Simulation summary

- Al1 As2 Ga2 P1 in Imm2: DFT (PBEsol) volume of the unit cell (12 atoms) 267.6 Å³
- calcium manganese cadmium phosphide (CaMnCdP₂) in P3m1: DFT (r2SCAN) volume of the unit cell 105.8 Å³, number of formula units Z 1
- tantalum oxide (TaO) in I4̄m2: BEEF-vdW volume of the unit cell 52.11 Å³, number of formula units Z 2
- Ag2In3 in P-3m1: DFT (PBEsol) volume of the unit cell 110.9 Å³, number of atoms in the cell 5, volume per atom 22.19 Å³
- L12 Pd₃Fe: revPBE volume of the unit cell 59.88 Å³, number of formula units Z 1
- Rb4Y3ScS8 in R-3m: r2SCAN+rVV10 volume of the unit cell (hexagonal axes, 48 atoms) 1260 Å³
- BaCaZnMg in F-43m: optB88-vdW volume of the unit cell 519.3 Å³, number of formula units Z 4
- Bi1 Sb1 Se1 Te2 in Cm: r2SCAN+D3(BJ) volume of the unit cell 642.0 Å³, number of atoms in the cell 20